Calculated properties

We ran Hartree-Fock on SbAsTe3 in P1 (remark: doubtful: it includes the strain energy of another functional's geometry) and found that its ΔE relative to the P21/m configuration is -70.37 meV atom⁻¹.